Computed values

rhombohedral CrMo₃ZrHf [R3m]; HSEsol+SOC; density of states within about 0.4 eV of the Fermi energy 0.451 states/eV per atom; mixing enthalpy with respect to R-3m Hf₂Mo₃Cr and R-3m Zr₂Mo₃Cr -0.626 meV atom⁻¹
tetragonal Hf₄CO₃ [P4/mmm]; MACE-MPA-0 (machine-learned potential); lowest zone-center optical phonon frequency (negative if imaginary) -62.04 cm-1
monoclinic Cd₂Rb₂Te₂S [C2/m]; r²SCAN+rVV10 shifted to the HSE06 gap; calculated absorption onset energy minus bandgap 0.10 eV; threshold energy for direct absorption of 10 per micrometer 2.88 eV; linear absorption coefficient (direct transitions, 589 nm) 0.00 per μm; ideal solar cell efficiency for a 0.5 μm thick absorber with direct absorption only 11.9 %
tetragonal Pb₂CuO₂H₂Cl₃ [I4₁/acd]; r²SCAN + SOC; spin splitting ΔEVB 0.00 meV; valence-band linear Rashba/Dresselhaus spin-splitting coefficient 0.00 eV Å; spin splitting ΔCB 0.00 meV; spin-splitting parameter α of the conduction band 0.00 eV Å
L12 CrPt3 [Pm-3m]; r²SCAN-L; density of states within about 0.4 eV of the Fermi energy 1.141 states/eV per atom; spin polarization ratio near the Fermi energy 52.14 %; largest atomic spin magnetic moment 2.917 μB; vs lab value: ordered moment 2.22 μB (for Cr, 300 K, ordered alloy)
triclinic LiMnO₅P [P-1]; r²SCAN+U; distance between the nearest phosphorus and oxygen atoms 1.53 Å; distance between the nearest manganese and oxygen atoms 1.81 Å; distance between the nearest lithium and oxygen atoms 1.89 Å
triclinic C₂₈H₂₄N₄O₁₄S₆ [P-1]; r²SCAN+rVV10; formation energy relative to the convex hull 404 meV atom⁻¹; E_coh 4.79 eV/atom; density ρ 1.77 g/cm3
monoclinic TiAg₂F₇ [C2/c]; DFT (r2SCAN); average atomic basin volume of silver from Bader analysis 17.0 Å^3; average atomic basin volume of titanium from Bader analysis 6.8 Å^3; average atomic basin volume of fluorine from Bader analysis 12.5 Å^3
orthorhombic C₅HF₄N [Pnma]; r²SCAN+rVV10; mh* along b 9.2 m₀; m*h,a 28 m₀
Cu4Zn2Si2Se5S3 [P1], +2.25% shear strain between [001] and [100]; GW (G0W0 from HSE06); calculated direct band gap 2.178 eV
monoclinic Pt₂Rh₈Cr [C2/m]; r²SCAN + SOC; magnetic anisotropy constant K 0.56 MJ/m³; magnetocrystalline energy 0.53 meV per magnetic atom
La2GaN3 [C2/c], N on Ga's site; r²SCAN with HSE06 band edges; trap level Et − Ev (+2/0) 1.26 eV; trap depth Ec − Et (+2/0) 1.37 eV